Task: estimate the PBE0 result for Al on Ga's site next to interstitial O in beta-Ga2O3 in C2/m.
Answer: (0/1+) thermodynamic transition level above the valence band edge 1.85 eV and (2-/0) thermodynamic transition level above the valence band edge 3.65 eV